Simulation summary

Compound & Symmetry & System & Method & Remark & E$_{surf}$ [J m⁻²] \\
\hline
Y$_2$Se & R-3m, No. 166 & (10-17) slab & r2SCAN & - & 0.89 \\
GaPdSc & Pnma, No. 62 & (100) slab, Sc termination above Ga & r2SCAN & - & 1.48 \\
RuLa$_5$Te$_2$ & Pbam, No. 55 & (010) slab, La termination above Te & r2SCAN+rVV10 & - & 0.84 \\
ThLa$_4$SbTe$_4$ & I4/m, No. 87 & (100) slab & r2SCAN+rVV10 & - & 0.79 \\
ScYN$_2$ & C2/m, No. 12 & (010) slab, 14.9 Å slab & PBEsol & - & 2.40 \\
MoTiSi & Pnma, No. 62 & (001) slab, 4.0 Å slab & HISS & doubtful: it includes the strain energy of another functional's geometry & 2.93 \\
ReTaBaNaO$_6$ & P6$_3$mc, No. 186 & (10-10) slab & r2SCAN & perhaps lowered by a distortion & 1.24 \\
UTh$_2$Gd$_2$O$_{10}$ & R-3m, No. 166 & (01-15) slab & r2SCAN & - & 0.90 \\